- MgTaN<sub>2</sub> in I4<sub>1</sub>/amd: r2SCAN+DMFT at 600 K, paramagnetic m*/m<sub>band</sub> (DMFT) 1.07, γ per formula unit (DMFT) 1.9 mJ/(mol K²), instantaneous on-site magnetic moment m<sub>inst</sub> (DMFT) 1.52 μ_B, DMFT persistent local moment 0.04 μ_B, E<sub>g</sub> (DMFT, paramagnetic) 0.0 eV